1. La2CuPtO6 in #14: r²SCAN+U hull distance 0.0 meV per atom, density ρ 8.31 g/cm³, spin-orbit-corrected formation energy per atom -2.356 eV per atom
2. TaMoRu3Co3 in #99: HSE06 computed energy gap 0.0 eV
3. Sc5Co2Ga in #140: r2SCAN average Bader volume of Sc 13.3 Å^3, average Bader volume of Co 25.2 Å^3, average Bader volume of Ga 33.8 Å^3
4. Y4SnPTe2 in P2/m: r²SCAN+rVV10 (remark: metallic, and in good metals electrons carry most of the heat) ratio of bulk modulus to shear modulus 1.58, longitudinal wave speed c_L 4.70 km/s, shear sound velocity 2.76 km/s, average acoustic velocity 3.06 km/s, T_Debye 301 K, κ_ph,min 0.62 W/(m K)
5. CuAl2Se4 in #111: r2SCAN ρλ along the worst axis 63.9 ×10⁻¹⁶ Ω m²
6. CaAlNO in #26: MACE-MPA-0 (machine-learned potential) lowest zone-centre optic mode frequency (negative when imaginary) 121.3 cm^-1
7. Mn2FeCoHfZrSi4 in P2: PET-OMat-S (machine-learned potential) Voigt–Reuss–Hill shear modulus 76.77 GPa, Young's modulus E in the Hill approximation 199.2 GPa, maximum zone-centre phonon frequency ω_max of the modelled cell 492.6 cm^-1, energy relative to the composition-weighted average of Mn2Fe2HfZrSi4 and Mn2Co2HfZrSi4 in their C222 forms -8.826 meV per atom, Poisson's ratio from the Hill-averaged bulk and shear moduli 0.297, isotropic aggregate V_P 6.089 km/s
8. Ag2VI3O11 in Pbca: HSE06 lattice parameter a 7.131 Å, b lattice parameter 35.478 Å, unit-cell edge length c 8.066 Å